Computed values

Ta₂VB₄ (tantalum vanadium boride) (space group Immm) was studied in r²SCAN, where its Ta 5d electron count per atom (filled states) equals 4.0, its centroid of the occupied Ta 5d PDOS (E_F = 0) equals -3.76 eV, its V 3d electron count per atom (filled states) equals 3.9, its centroid of the occupied V 3d PDOS (E_F = 0) equals -2.96 eV, its B 2p electron count per atom (filled states) equals 2.6 and its centroid of the occupied B 2p PDOS (E_F = 0) equals -5.59 eV. rhombohedral AlPd was studied in r²SCAN, where its Pd 4d electron count per atom (filled states) equals 9.3, its centroid of the occupied Pd 4d PDOS (E_F = 0) equals -4.29 eV, its Al 3p electron count per atom (filled states) equals 2.1 and its centroid of the occupied Al 3p PDOS (E_F = 0) equals -4.45 eV. Within r2SCAN+rVV10, C₁₆H₂₆Cl₂CoN₂O₂ (space group P-1) is found to have a N 2p electron count per atom (filled states) of 4.1, an occupied N 2p band center relative to the valence band maximum of -6.44 eV, a H 1s electron count per atom (filled states) of 0.6, an occupied H 1s band center relative to the valence band maximum of -6.30 eV, a Co 3d electron count per atom (filled states) of 7.3 and an occupied Co 3d band center relative to the valence band maximum of -1.87 eV. C₈H₁₅NO₆ (space group P2₁) was studied in r2SCAN+rVV10, where its C 2p electron count per atom (filled states) equals 2.5, its occupied C 2p band center relative to the valence band maximum equals -5.54 eV, its H 1s electron count per atom (filled states) equals 0.6, its occupied H 1s band center relative to the valence band maximum equals -5.51 eV, its O 2p electron count per atom (filled states) equals 4.6 and its occupied O 2p band center relative to the valence band maximum equals -3.59 eV. Within r²SCAN, Ni12ZnSb3 (space group P4/mmm) is found to have a Ni 3d electron count per atom (filled states) of 8.9, a centroid of the occupied Ni 3d PDOS (E_F = 0) of -2.04 eV, a Zn 3d electron count per atom (filled states) of 10, a centroid of the occupied Zn 3d PDOS (E_F = 0) of -7.35 eV, a Sb 5s electron count per atom (filled states) of 1.6 and a centroid of the occupied Sb 5s PDOS (E_F = 0) of -11.10 eV. HfNiAuAl intermetallic (space group P-3m1) was studied in r²SCAN, where its Al 3p electron count per atom (filled states) equals 2.6 and its centroid of the occupied Al 3p PDOS (E_F = 0) equals -3.54 eV. Within r²SCAN, potassium disilicate (space group Cc) is found to have a K 3p electron count per atom (filled states) of 6.0, an occupied K 3p band center relative to the valence band maximum of -11.27 eV, a Si 3p electron count per atom (filled states) of 1.0, an occupied Si 3p band center relative to the valence band maximum of -4.48 eV, an O 2p electron count per atom (filled states) of 5.2 and an occupied O 2p band center relative to the valence band maximum of -2.47 eV. Ba₅P (barium phosphide) (space group P4/mmm) was studied in r²SCAN, where its Ba 5p electron count per atom (filled states) equals 6.0, its centroid of the occupied Ba 5p PDOS (E_F = 0) equals -14.59 eV, its P 3p electron count per atom (filled states) equals 4.9 and its centroid of the occupied P 3p PDOS (E_F = 0) equals -1.76 eV. Within r²SCAN, F₅HHg₂ (space group Cmcm) is found to have a Hg 5d electron count per atom (filled states) of 9.9, an occupied Hg 5d band center relative to the valence band maximum of -4.02 eV, a H 1s electron count per atom (filled states) of 0.2, an occupied H 1s band center relative to the valence band maximum of -7.37 eV, a F 2p electron count per atom (filled states) of 5.7 and an occupied F 2p band center relative to the valence band maximum of -2.85 eV. Within r2SCAN+rVV10, Ba₂RhZn intermetallic (space group P6₃/mmc) is found to have a Ba 5p electron count per atom (filled states) of 6.0, a centroid of the occupied Ba 5p PDOS (E_F = 0) of -14.16 eV, a Rh 4d electron count per atom (filled states) of 9.0, a centroid of the occupied Rh 4d PDOS (E_F = 0) of -1.93 eV, a Zn 3d electron count per atom (filled states) of 10 and a centroid of the occupied Zn 3d PDOS (E_F = 0) of -7.28 eV. Y2CuGaGe2 (space group Pmm2) was studied in r²SCAN, where its Y 4d electron count per atom (filled states) equals 2.1, its centroid of the occupied Y 4d PDOS (E_F = 0) equals -2.37 eV, its Cu 3d electron count per atom (filled states) equals 9.7, its centroid of the occupied Cu 3d PDOS (E_F = 0) equals -3.61 eV, its Ga 4s electron count per atom (filled states) equals 1.0 and its centroid of the occupied Ga 4s PDOS (E_F = 0) equals -7.75 eV. Within r²SCAN, TiWIr₆ intermetallic (space group P4/mmm) is found to have a Ti 3d electron count per atom (filled states) of 2.8, a centroid of the occupied Ti 3d PDOS (E_F = 0) of -2.99 eV, a W 5d electron count per atom (filled states) of 4.8, a centroid of the occupied W 5d PDOS (E_F = 0) of -4.12 eV, an Ir 5d electron count per atom (filled states) of 7.9 and a centroid of the occupied Ir 5d PDOS (E_F = 0) of -3.75 eV. Within r²SCAN, YIrGa₄Al intermetallic (space group P4/mmm) is found to have a Ga 4p electron count per atom (filled states) of 2.0, a centroid of the occupied Ga 4p PDOS (E_F = 0) of -3.84 eV, an Al 3p electron count per atom (filled states) of 2.0 and a centroid of the occupied Al 3p PDOS (E_F = 0) of -3.35 eV. AsCdCuHO₅ (space group Pnma) was studied in r2SCAN+U, where its Cu 3d electron count per atom (filled states) equals 9.2, its occupied Cu 3d band center relative to the valence band maximum equals -3.21 eV, its Cd 4d electron count per atom (filled states) equals 10, its occupied Cd 4d band center relative to the valence band maximum equals -6.65 eV, its H 1s electron count per atom (filled states) equals 0.3 and its occupied H 1s band center relative to the valence band maximum equals -6.91 eV. Within r²SCAN, Ba₂AgZn₄Ge₃ (barium silver zinc germanide) (space group P-4m2) is found to have a Ge 4s electron count per atom (filled states) of 1.7, a centroid of the occupied Ge 4s PDOS (E_F = 0) of -8.46 eV, a Ge 4p electron count per atom (filled states) of 4.0 and a centroid of the occupied Ge 4p PDOS (E_F = 0) of -2.53 eV. Within r2SCAN+U, As₂FeO₆Sr₂ (space group C2/m) is found to have a Fe 3d electron count per atom (filled states) of 6.2, an occupied Fe 3d band center relative to the valence band maximum of -3.16 eV, an As 4s electron count per atom (filled states) of 1.2, an occupied As 4s band center relative to the valence band maximum of -7.94 eV, an As 4p electron count per atom (filled states) of 1.8 and an occupied As 4p band center relative to the valence band maximum of -4.58 eV.